Computed values

compound & space group & case & method & result \\
\hline
triclinic CuMoF$_6$ & P-1 & - & r2SCAN+U & lattice vibrational entropy at 50 K 17.6 J/(mol K); lattice vibrational entropy at 100 K 57.6 J/(mol K); lattice vibrational entropy at 200 K 136.0 J/(mol K); lattice vibrational entropy at 298 K 197.6 J/(mol K); lattice vibrational entropy at 600 K 323.2 J/(mol K); lattice vibrational entropy at 1000 K 422.4 J/(mol K) \\
Y5AuSb2 & Pnma & - & r2SCAN+rVV10 & ΔE$_{hull}$ 2 meV per atom; energy of cohesion 4.88 eV/atom; DOS at the Fermi level 0.75 per eV per atom; Sommerfeld parameter γ from the bare DOS at E$_F$ 14.16 mJ/(mol K²); density ρ 6.70 g/cm³; spin-orbit-corrected formation energy per atom -1.010 eV/atom \\
tetragonal KBa$_2$SrTi$_2$Ta$_2$O$_{12}$ & P-4m2 & temperature: 300 & PET-MAD, anharmonic (SCPH), at 300 K, on a structure that the potential relaxed and DFT didn't & mean atomic volume at 300 K by SCPH with a machine-learned force field (MLFF) 12.97 Å³/atom; lattice vibrational entropy at T = 300 K (SCPH, ML force field) 432 J/(mol K) \\
tetragonal Fe$_8$Pt & I4/mmm & - & r²SCAN & ΔE$_{hull}$ 11 meV per atom; energy of cohesion 4.89 eV/atom; DOS at the Fermi level 0.45 per eV per atom; Sommerfeld parameter γ from the bare DOS at E$_F$ 9.63 mJ/(mol K²); density ρ 9.67 g/cm³; spin-orbit-corrected formation energy per atom -0.106 eV/atom \\